PbZn3Se2STe (Cm)
functional: DFT (PBEsol)
θ_D from elastic constants: 196.9 K

ZnMg3Cd2O6 (P1, #1)
functional: DFT (PBEsol)
θ_D from elastic constants: 375.3 K

TiZrHfN (Cm, #8), 1/1 SL
functional: SevenNet-0 (machine-learned potential)
θ_D from elastic constants: 271.2 K

In4CdP4S (R3m, #160)
functional: DFT (PBEsol)
θ_D from elastic constants: 279.9 K

FeInCl6 (P-1, #2)
functional: DFT (PBEsol)
θ_D from elastic constants: 286.8 K

ZrHfCN (P-6m2, #187), 2/2 SL
functional: PET-OMat-S (machine-learned potential)
θ_D from elastic constants: 552.7 K

ZnAgSO4F (C2/c, #15)
functional: CAM-B3LYP
θ_D from elastic constants: 309.5 K

ordered Sn0.5Ge0.5S2 (I-4, #82), 1/1 SL
functional: r2SCAN meta-GGA
θ_D from elastic constants: 206.6 K

BaGeAs2O8 (C2/m, #12)
functional: DFT (PBEsol)
θ_D from elastic constants: 405.5 K

Li2GeS3 (Cc)
functional: DFT (PBEsol)
θ_D from elastic constants: 298.1 K

Al2NaS3I (Cm, #8)
functional: DFT (PBEsol)
θ_D from elastic constants: 180.2 K

post-perovskite SnCaO3
functional: r2SCAN meta-GGA
θ_D from elastic constants: 540.1 K